Simulation summary

| crystal | space group | system | theory | remark | result |
|---|---|---|---|---|---|
| CuAsO4 | C2/m | F on O's site, site 4i at 0.15 0 0.59 | r²SCAN+rVV10 with HSE06 band edges | further charges may be stable | unpaired electron count at charge +1 0.00; unpaired electron count at charge 0 1 |
| AlTa3S6 | P63/mcm, no. 193 | - | r²SCAN | - | Vzz at the Al nucleus -0.73 ×10²¹ V/m²; aluminum electric field gradient (EFG) asymmetry parameter 0.00; abs(CQ) for Al 2.58 MHz; highest NQR transition frequency for Al 0.774 MHz; Vzz at the S nucleus 4.27 ×10²¹ V/m²; sulfur electric field gradient (EFG) asymmetry parameter 0.25 |
| C3H16As2N2O8 | C2/c, no. 15 | - | r²SCAN+rVV10 | - | Vzz at the As nucleus -9.40 ×10²¹ V/m²; arsenic electric field gradient (EFG) asymmetry parameter 0.82; abs(CQ) for As 70.7 MHz; highest NQR transition frequency for As 39.1 MHz; Vzz at the N nucleus 2.60 ×10²¹ V/m²; nitrogen electric field gradient (EFG) asymmetry parameter 0.42 |
| FeNi2Pt | I-4m2 | - | r²SCAN | - | minimum iron–nickel bond distance d_min 2.58 Å; minimum iron–platinum bond distance d_min 2.58 Å; closest Ni–Ni contact distance 2.58 Å |
| TeO2 | Fdd2 | interstitial O | r²SCAN with HSE06 band edges | further charges may be stable | charge-state transition level (0/-2) referenced to the VBM 2.23 eV; charge-state transition level (0/-2) under the CBM 2.17 eV |
| CrTe2 (chromium ditelluride) | Cmce, no. 64 | - | r²SCAN+rVV10 | - | small-sphere absorption in water over the 400–700 nm range 16 μm²/μm³; small-sphere absorption in water over the 700–1350 nm range 11 μm²/μm³ |
| YSc3C2Te2 | P3m1, no. 156 | - | HISS | - | electronic DOS in a window of about ±0.2 eV centered on the Fermi energy 0.138 states/eV per atom |
| Ca4Ga3Al | Pmm2 | - | r²SCAN | - | G 26.8 GPa; Young's modulus 64.8 GPa; Poisson coefficient 0.21; volumetric mass density 3.14 g/cm3; K 33.9 GPa; universal anisotropy index (5G_V/GR + KV/KR − 6) 2.0 |